Compound, Symmetry, Case, Method, Remark, Result
Sc₅Re₂C₇, Cmmm, -, r2SCAN meta-GGA, -, reflectance dip wavelength 530 nm; reflectivity at the dip 42 %
Ba₂InTiSe₅, Cmc2₁, -, r2SCAN+rVV10, -, elastic constant C44 21.3 GPa; elastic constant C55 33.1 GPa; elastic constant C66 26.7 GPa
Heusler Ni₂HfAl, Fm-3m, -, DFT (PBE), -, cell volume per atom 14.2 Å³/atom
Zr3O7, P-1, -, r2SCAN+rVV10, -, magnetic moment 0.03 μ_B/atom
Cu5O2(AsO4)2, P-1, "gap: own, wavelength: 589, thickness: 30", r2SCAN+U, -, computed absorption onset relative to the band gap 0.14 eV; computed Kane energy at the minimum direct band gap 0.00 eV; n at 589 nm 2.46; birefringence Δn at 589 nm 0.286
SrMnO₂Cl, Cmcm, -, HSE06 hybrid DFT, -, computed lowest direct bandgap 5.02 eV
tetragonal ZrO₂, -, Ruᵢ, HSE06 hybrid DFT, further charges may be stable, (+3/+4) thermodynamic transition level above the valence band edge 1.28 eV; (+3/+4) thermodynamic transition level below the conduction band edge 4.43 eV; (+2/+3) thermodynamic transition level above the valence band edge 2.15 eV; (+2/+3) thermodynamic transition level below the conduction band edge 3.56 eV; (0/+2) thermodynamic transition level above the valence band edge 4.36 eV; (0/+2) thermodynamic transition level below the conduction band edge 1.36 eV
Hf3O3N2, Cm, "O vacancy, site 2a at 0.91 0 0.82", r2SCAN with HSE06 band edges, -, emission FWHM at 300 K for electron capture in charge state +2 0.60 eV
Tl₃Ce₂VSe₆, C2/m, -, r2SCAN+rVV10, -, saturation magnetic polarisation Js 0.085 T; spin polarization of the density of states at the Fermi level 26 %
KLi₂UCl₆, C2/c, -, r2SCAN+U, -, occupied Cl 3p band centre relative to the VBM -4.02 eV
BiAlAsO₆, P-31c, -, HSE06 + spin-orbit coupling, -, "a-axis Seebeck coefficient αa (undoped, T = 300 K) 0 μV K⁻¹; a-axis Seebeck coefficient αa (undoped, T = 600 K) 2 μV K⁻¹; a-axis Seebeck coefficient αa (undoped, T = 900 K) 8 μV K⁻¹; intrinsic Seebeck coefficient along the c axis at 300 K 8 μV K⁻¹; intrinsic Seebeck coefficient along the c axis at 600 K 7 μV K⁻¹; intrinsic Seebeck coefficient along the c axis at 900 K 11 μV K⁻¹"
ZrPdSi, Pnma, -, "PBEsol+DMFT at 600 K with a fixed double counting, paramagnetic", -, charge gap of the paramagnetic DMFT solution 0.0 eV; m*/m_band (DMFT) 1.00; DMFT electronic specific heat coefficient per formula unit 0.5 mJ/(mol K²); largest DMFT instantaneous on-site magnetic moment (z component) 0.79 μ_B; largest screened local moment along one axis from paramagnetic DMFT 0.00 μ_B
Hf₄Ru₂NiGa, R-3m, -, vdW-DF3-opt2, -, electronic density of states near the Fermi level (within about 0.2 eV) 0.695 states/eV per atom
SnTe₂, Pbca, -, r2SCAN+rVV10, -, formation energy from the elements -0.10 eV per atom
SrPb₃S₄, Pm-3m, -, r2SCAN+rVV10, -, computed bandgap energy 0.69 eV
CuIn₂PSe₂, I-4m2, -, r2SCAN+rVV10, -, cell volume per atom 24.6 Å³/atom
SrTe, P6₃/mmc, pressurized to 3 GPa, PET-MAD-S 1.6 (machine-learned potential), -, lowest zone-center optical phonon frequency (negative if imaginary) 91.34 cm-1
Bi(TeO₃)I, P2₁/c, -, r2SCAN+rVV10, -, dE_g/dP -13.9 meV/GPa; computed ∂Eg/∂(ln V) 0.39 eV; computed derivative of the smallest direct gap with respect to ln V -0.20 eV; K 27.9 GPa
Na2UTiTe4, P2/m, -, r2SCAN+rVV10, -, saturation magnetic polarisation Js 0.20 T; spin polarization of the density of states at the Fermi level 100 %
MgAuZn₂, I4/mmm, -, r2SCAN meta-GGA, -, cell volume per atom 15.7 Å³/atom
Ca₂Pt₄P₃, I-4m2, -, PBEsol + spin-orbit coupling, "Its bands change steeply within kT of the Fermi level, as in a semimetal, so the values depend strongly on where the functional puts the bands' edges", energy below which phonons contribute half of the electrical resistivity at 77 K 2.5 meV
Sc6Pd3Li2Ag, Immm, -, DFT (PBEsol), -, cell volume per atom 18.1 Å³/atom
K₃Cu₃Nb₂S₈, C2/c, -, r2SCAN+rVV10, -, formation energy from the elements -1.10 eV per atom
Mg₅TiAu₆, Immm, -, r2SCAN meta-GGA, -, N(EF) including spin-orbit coupling 0.41 per eV per atom